Calculated properties

formula  space group  functional  result
VMnRu2  Fm-3m, no. 225  r2SCAN  unit cell volume 214.7 Å³; number of atoms in the cell 16
Mg3Zn2Se2Te3  R3m, no. 160  HSE06  cell volume (hexagonal axes) 871.1 Å³; number of formula units Z 3; volume per atom 29.04 Å³
Rb2MgCdBi2  P-4m2, no. 115  r2SCAN+rVV10  volume of the unit cell 211.0 Å³; number of formula units Z 1
NaLiGa2Te4  I-4, no. 82  HSEsol  unit cell volume (16 atoms) 501.9 Å³
CdHgTe2  P3m1, no. 156  PBEsol  unit-cell volume 141.8 Å³; number of formula units Z 1; volume per atom 35.45 Å³
Sc4MoN4  I4/mmm  r2SCAN  unit cell volume 438.5 Å³; number of atoms in the cell 36
InAu2N  P4/mmm, no. 123  LDA  volume of the conventional unit cell (4 atoms) 86.59 Å³
GeSi2N4  Cc, no. 9  PBE  volume of the unit cell (Z = 4) 289.6 Å³
Ba2Sr2Ti2Se5S3  P1, no. 1  r2SCAN  cell volume V (14 atoms) 414.0 Å³; volume per atom 29.57 Å³
ZrPd2Sn  Fm-3m, no. 225  HSE06  conventional cell volume 285.0 Å³; number of atoms in the cell 16
K4IrO4  C2/m, no. 12  r2SCAN  unit-cell volume (18 atoms) 340.6 Å³; volume per atom 18.92 Å³
WMo2Co2  I4mm  r2SCAN+rVV10  unit-cell volume (Z = 2) 136.0 Å³
cubic Si3N4  -  AM05  unit-cell volume 463.6 Å³; number of formula units Z 8
Ti7W6O30  P3, no. 143  r2SCAN+rVV10  unit-cell volume (Z = 1) 520.8 Å³; volume per atom 12.11 Å³
ZrTi2Pt3Si3  P3m1, no. 156  PBEsol  conventional cell volume 155.3 Å³; number of formula units Z 1; volume per atom 17.26 Å³
CsRbAgSbI6  P4mm  PET-MAD-S 1.6 (machine-learned potential)  unit-cell volume 438.3 Å³; number of atoms in the cell 10